crystal & space group & functional & calculated energy gap [eV] \\
\hline
Fe3 Ga1 In3 Mn1 O12 & C2/c & r2SCAN+U & 2.01 \\